First-principles data

compound	symmetry	system	functional	result
Ca5MnCl12	C2/m, monoclinic	-	Boltzmann equation in r2SCAN+U+rVV10	mean relative phonon linewidth at 300 K (BTE, r2SCAN+U) 3.10 %
MgVO3	P-1, triclinic	temperature: 300, grain: 50	Boltzmann equation in r2SCAN+U	mean relative phonon linewidth at 300 K (BTE, r2SCAN+U) 1.69 %; relative contribution of phonon coherences to the lattice thermal conductivity at 300 K (BTE, r2SCAN+U) 4.37 %